First-principles data

Calculations on the Pr_Sr defect in Sr2In2O5 (C2/m) (growth conditions most conducive to defect formation) with r²SCAN with HSE06 band edges yield a formation energy with Fermi level in mid gap of -0.81 eV.